Q: What does r2SCAN+rVV10 give for Ca2(O2)F2 (P-3m1)?
A: The density is 3.08 g/cc, the energy relative to competing phases is 100 meV per atom and the cohesive energy (E_coh) is 5.14 eV/atom.

Task: estimate the DFT (r2SCAN) result for YRh2Zn3 (P6/mmm, #191).
Answer: density 8.22 g/cc, energy relative to competing phases -3 meV per atom, cohesive energy (E_coh) 3.82 eV/atom and DOS at the Fermi level 0.49 per eV per atom

Q: What does vdW-DF-cx give for LiTl3O2 (C2/m)?
A: The density is 9.26 g/cc and the energy relative to competing phases is 18 meV per atom.

Task: estimate the r2SCAN+rVV10 result for CuPdTe3 (R-3m, #166) (spin polarization neglected).
Answer: density 7.33 g/cc, cohesive energy (E_coh) 3.44 eV/atom and DOS at the Fermi level 0.639 per eV per atom

Task: estimate the DFT (r2SCAN) result for Sc2TiIr5B2 (P4/mbm, #127).
Answer: density 13.67 g/cc, energy relative to competing phases -30 meV per atom, cohesive energy (E_coh) 7.05 eV/atom and DOS at the Fermi level 0.24 per eV per atom

Task: estimate the DFT (r2SCAN) result for V4SiC3 (P6_3/mmc, #194).
Answer: density 5.52 g/cc, energy relative to competing phases 66 meV per atom, cohesive energy (E_coh) 6.34 eV/atom and DOS at the Fermi level 0.71 per eV per atom

Q: What does DFT (r2SCAN) give for Y4BS3 (Pm-3m, #221)?
A: The density is 4.65 g/cc, the energy relative to competing phases is 57 meV per atom, the cohesive energy (E_coh) is 5.77 eV/atom and the DOS at the Fermi level is 0.24 per eV per atom.

Task: estimate the DFT (r2SCAN) result for AuScO (R-3m, #166).
Answer: density 9.12 g/cc, energy relative to competing phases 144 meV per atom and cohesive energy (E_coh) 5.74 eV/atom

Task: estimate the r2SCAN+rVV10 result for CsBaP (P4/nmm).
Answer: density 4.00 g/cc and cohesive energy (E_coh) 3.06 eV/atom

Task: estimate the rev-vdW-DF2 result for CsTmS2 (R-3m, #166).
Answer: density 5.48 g/cc and energy relative to competing phases -89 meV per atom

Q: What does DFT (r2SCAN) give for LaNiZnSn2 (P4/nmm, #129)?
A: The density is 7.70 g/cc and the bulk modulus under hydrostatic loading is 83.1 GPa.

Task: estimate the r2SCAN+rVV10 result for non-crystalline Se-Sb (19 at.% Sb, balance Se) (remark: a learned potential made the glass).
Answer: density 4.686 g/cc, mean bond length ⟨d⟩ 2.512 Å and formation energy per atom -0.0264 eV/atom